r2SCAN meta-GGA gives RhY₂Si in Amm2, #38 a superconducting gap variation across the Fermi surface (r2SCAN, SOC-corrected where applicable) of 51 %, a clean-limit London penetration depth (r2SCAN, with any spin-orbit correction) of 84 nm, a clean-limit coherence length (r2SCAN, with any SOC correction) of 249 nm, a product λ⟨ω²⟩ of EPC constant and mean square phonon frequency in r2SCAN, with any SOC correction of 131 meV² and an ω_log (r2SCAN, with any SOC correction) of 11.4 meV.